DFT-r2SCAN predicts that Mn at infinite dilution in famatinite Cu3SbS4 [I-42m] (remark: it replaces Sb; with a chemical potential of -0.85 eV for the replaced atom) has a solution energy referenced to the solute's elemental chemical potential of -2.36 eV.
DFT-r2SCAN gives P at infinite dilution in η-Mo3Fe3N [Fd-3m] (remark: it replaces Fe; with a chemical potential of 0.0 eV for the replaced atom) a solution energy referenced to the solute's elemental chemical potential of -1.67 eV.
DFT-r2SCAN predicts that La at infinite dilution in C49 TiSi2 (remark: it replaces Ti; with a chemical potential of -1.64 eV for the replaced atom) has a solution energy referenced to the solute's elemental chemical potential of 1.75 eV.
DFT-r2SCAN predicts that a dilute Al solute in Sr11Ga4Sn3 [Fm-3m] (remark: it replaces Sr; with a chemical potential of 0.0 eV for the replaced atom) has a solution energy referenced to the solute's elemental chemical potential of -1.07 eV.
DFT-r2SCAN predicts that a dilute S solute in ScPtZn [Cmcm] (remark: it replaces Pt; with a chemical potential of -2.18 eV for the replaced atom) has a solution energy referenced to the solute's elemental chemical potential of -1.91 eV.
DFT-r2SCAN predicts that Ge at infinite dilution in B2 CoAl (remark: it replaces Al; with a chemical potential of -1.07 eV for the replaced atom) has a solution energy referenced to the solute's elemental chemical potential of -0.01 eV.
DFT-r2SCAN predicts that a dilute S solute in ErP [Fm-3m] (remark: it replaces P; with a chemical potential of -3.72 eV for the replaced atom) has a solution energy referenced to the solute's elemental chemical potential of -5.43 eV.
DFT-r2SCAN gives As at infinite dilution in orthorhombic Y3Pd2Si3 [Cmcm] (remark: it replaces Si; with a chemical potential of -1.31 eV for the replaced atom) a solution energy referenced to the solute's elemental chemical potential of -2.41 eV.
DFT-r2SCAN gives a dilute Cu solute in WC-type MoN [P-6m2] (remark: it replaces Mo; with a chemical potential of 0.0 eV for the replaced atom) a solution energy referenced to the solute's elemental chemical potential of 0.56 eV.
DFT-r2SCAN predicts that Al at infinite dilution in hexagonal WRu7 [P-6m2] (remark: it replaces Ru; with a chemical potential of -0.01 eV for the replaced atom) has a solution energy referenced to the solute's elemental chemical potential of -0.63 eV.
DFT-r2SCAN gives Te at infinite dilution in β′-CuZn (remark: it replaces Zn; with a chemical potential of -0.18 eV for the replaced atom) a solution energy referenced to the solute's elemental chemical potential of 1.85 eV.
DFT-r2SCAN gives a dilute N-for-B substitution (N(B)) in orthorhombic V2IrB2 [Pnnm] (remark: with a chemical potential of -0.67 eV for the replaced atom) a solution energy referenced to the solute's elemental chemical potential of 1.16 eV.
DFT-r2SCAN gives Si at infinite dilution in theta-CuAl2 (remark: it replaces Cu; with a chemical potential of -0.48 eV for the replaced atom) a solution energy referenced to the solute's elemental chemical potential of 0.47 eV.
DFT-r2SCAN gives a dilute Ca solute in Y5Ge3 [P63/mcm] (remark: it replaces Y; with a chemical potential of -0.33 eV for the replaced atom) a solution energy referenced to the solute's elemental chemical potential of -0.03 eV.
DFT-r2SCAN predicts that a dilute Ru solute in NbP [I41md] (remark: it replaces Nb; with a chemical potential of -2.11 eV for the replaced atom) has a solution energy referenced to the solute's elemental chemical potential of -0.08 eV.
DFT-r2SCAN gives a dilute O-for-N substitution (O(N)) in tetragonal TiTaN2 [P4/mmm] (remark: with a chemical potential of -2.33 eV for the replaced atom) a solution energy referenced to the solute's elemental chemical potential of -3.86 eV.